DFT results

According to PET-MAD-S 1.6 (machine-learned potential), As2 B3 Sb1 (#115) (constrained to the B3P2Sb lattice) has a wavenumber of the lowest-lying optical phonon at the Brillouin zone centre (negative if imaginary) of 97.12 cm-1.

According to r²SCAN, Os3 Ru3 W2 (#6) has a Re εr at 633 nm wavelength of 8.8 and an imaginary dielectric function ε2(633 nm) of 25.